1. Ce(HCO2)3 (R3m): r2SCAN+U and HSE06 electronic contribution to the dielectric constant 2.86, vibrational part of the static dielectric constant 4.75, RI 1.69, birefringence 0.015, R (below E_g) 0.066, α_el 12.4 Å³ per formula unit
2. C15 Ni₂Sc: DFT-PBEsol density of states N(E) averaged over approximately E_F ± 0.2 eV 0.715 states/eV per atom
3. C₃₂H₂₈CuN₄O₈ (P1̄, triclinic): r2SCAN+rVV10 EFG tensor eigenvalue V_zz for Cu -9.52 ×10²¹ V/m², asymmetry parameter of the electric field gradient at Cu 0.07, size of the Cu NMR quadrupolar coupling C_Q 50.7 MHz, highest-frequency Cu NQR line 25.4 MHz
4. Ge2Si5C (Cmm2): DFT-r2SCAN atomic volume 18.0 Å^3/atom
5. PdPt (I4₁/amd, tetragonal): AM05 ΔE_f -0.02 eV per atom
6. AgFePd₄ (Pmmm, orthorhombic): DFT-r2SCAN (remark: metallic, and in good metals electrons carry most of the heat) bulk-to-shear modulus ratio 3.88, longitudinal elastic wave velocity (v_l) 4.49 km s⁻¹, transverse elastic wave velocity v_t 1.97 km s⁻¹, average speed of sound 2.22 km s⁻¹, Debye temperature 268 K, theoretical minimum κ_L 0.77 W/m-K
7. AgPdPtZn (Pmmm, orthorhombic): DFT-PBEsol resistivity ρ at 300 K 5.8 μΩ cm
8. cubic ZnAl₂O₄(100)/cubic Si(100) heterojunction, lattice match 2: r2SCAN+rVV10 with HSE06 band edges valence band offset E_v(ZnAl₂O₄) − E_v(Si) -3.50 eV, conduction band offset E_c(ZnAl₂O₄) − E_c(Si) 1.43 eV